Crystal  Space group  Method  Result
C11H15ClN2O2  P21/m  r²SCAN+rVV10  electron occupation of the 2p subshell per carbon atom 2.8; VBM-referenced center of mass of the occupied C 2p partial DOS -5.19 eV; electron occupation of the 1s subshell per hydrogen atom 0.6; VBM-referenced center of mass of the occupied H 1s partial DOS -5.34 eV; electron occupation of the 2p subshell per oxygen atom 4.4; VBM-referenced center of mass of the occupied O 2p partial DOS -3.90 eV
LaMg₄Ga₂  P4₂/mnm  r²SCAN  electron occupation of the 5d subshell per lanthanum atom 2.4; centroid of the occupied La 5d PDOS (EF = 0) -1.66 eV; electron occupation of the 4f subshell per lanthanum atom 0.1; centroid of the occupied La 4f PDOS (EF = 0) -1.19 eV; electron occupation of the 4s subshell per gallium atom 1.5; centroid of the occupied Ga 4s PDOS (EF = 0) -6.25 eV
Cs₂Bi₂Ga₂O₇  P3̄m1  r²SCAN  electron occupation of the 5p subshell per cesium atom 5.9; VBM-referenced center of mass of the occupied Cs 5p partial DOS -6.14 eV; electron occupation of the 6s subshell per bismuth atom 1.5; VBM-referenced center of mass of the occupied Bi 6s partial DOS -7.75 eV; electron occupation of the 6p subshell per bismuth atom 1.6; VBM-referenced center of mass of the occupied Bi 6p partial DOS -2.35 eV
SrAuTeO₆  C2  r²SCAN  electron occupation of the 5d subshell per gold atom 8.5; VBM-referenced center of mass of the occupied Au 5d partial DOS -4.93 eV; electron occupation of the 5s subshell per tellurium atom 0.7; VBM-referenced center of mass of the occupied Te 5s partial DOS -10.07 eV; electron occupation of the 5p subshell per tellurium atom 1.2; VBM-referenced center of mass of the occupied Te 5p partial DOS -5.92 eV